Computed values

SrCaAs2 in P-62m, No. 189; r²SCAN+rVV10; electric field gradient Vzz at Sr -1.33 ×10²¹ V/m²; strontium electric field gradient (EFG) asymmetry parameter 0.08; unsigned quadrupole coupling constant (QCC) of Sr 9.83 MHz; max. NQR freq. (Sr) 1.64 MHz; electric field gradient Vzz at Ca -0.94 ×10²¹ V/m²; calcium electric field gradient (EFG) asymmetry parameter 0.12
MoBr2Cl2 in C2/m, No. 12; r²SCAN+U+rVV10; electric field gradient Vzz at Mo 14.9 ×10²¹ V/m²; molybdenum electric field gradient (EFG) asymmetry parameter 0.39; unsigned quadrupole coupling constant (QCC) of Mo 7.90 MHz; max. NQR freq. (Mo) 2.30 MHz; electric field gradient Vzz at Cl -10.6 ×10²¹ V/m²; chlorine electric field gradient (EFG) asymmetry parameter 0.73